{"compound": "ekanite (Ca2ThSi8O20)", "method": "DFT (r2SCAN)", "remark": "signs depend on the cell's orientation", "electronic contribution to the Pockels coefficient r41 [pm/V]": 0.00}